First-principles data

When the cesium thallium tungsten oxide CsTlWO4 (space group Pnma, orthorhombic) is calculated with HSEsol, the E_f is -1.89 eV atom⁻¹.
We ran r2SCAN on CrAgOF5 (space group Cm, monoclinic) and found that its D_calc is 4.44 g cm⁻³, its E_hull (compound itself excluded from the hull) is 93 meV/atom and its crystal binding energy relative to isolated atoms is 3.66 eV atom⁻¹.